Computed values

crystal  symmetry  system  functional  result
YGaS3  Ama2  Ni on Ga's site, in the growth that favours it most  r2SCAN+rVV10 with HSE06 band edges  formation energy at the VBM for charge state +1 1.18 eV; formation energy at the VBM for charge state 0 1.54 eV; formation energy at the VBM for charge state -1 2.68 eV; formation energy at the VBM for charge state -2 5.28 eV; formation energy at the VBM for charge state -3 8.82 eV
rhombohedral Li3Si9B36C  No. 160  -  r2SCAN  CIELAB lightness L* 48; CIE a* 2; CIELAB b* -8; C*ab 8
tetragonal In2Al  No. 140  -  rMS-RPBEl  computed band gap Eg 0.0 eV
trigonal SrLaAg2Ge2  No. 164  -  r2SCAN  critical temperature Tc (Coulomb pseudopotential μ* = 0.10) 0.33 K; critical temperature Tc (Coulomb pseudopotential μ* = 0.16) 0.00 K